Calculated properties

| Formula | Symmetry | Method | Result |
|---|---|---|---|
| tetragonal NiLaO3 | No. 140 | r2SCAN+U | field gradient Vzz (La) -10.4 ×10²¹ V/m²; field gradient's asymmetry (La) 0.00; quadrupole coupling size (La) 51.9 MHz; highest NQR line (La) 11.1 MHz |
| rhombohedral Hf3Ag2OF12 | No. 166 | DFT (r2SCAN) | field gradient Vzz (Hf) -17.2 ×10²¹ V/m²; field gradient's asymmetry (Hf) 0.64; quadrupole coupling size (Hf) 1404 MHz; highest NQR line (Hf) 288 MHz; field gradient Vzz (O) -0.067 ×10²¹ V/m²; field gradient's asymmetry (O) 0.00 |
| rhombohedral Sn2AgTeS3 | No. 166 | r2SCAN+rVV10 | field gradient Vzz (Ag) 13.1 ×10²¹ V/m²; field gradient's asymmetry (Ag) 0.00; field gradient Vzz (Te) -6.71 ×10²¹ V/m²; field gradient's asymmetry (Te) 0.00; field gradient Vzz (S) -6.18 ×10²¹ V/m²; field gradient's asymmetry (S) 0.78 |
| Pd5AuBi | P4/mmm | DFT (r2SCAN) | field gradient Vzz (Bi) -27.3 ×10²¹ V/m²; field gradient's asymmetry (Bi) 0.00; quadrupole coupling size (Bi) 279 MHz; highest NQR line (Bi) 46.5 MHz |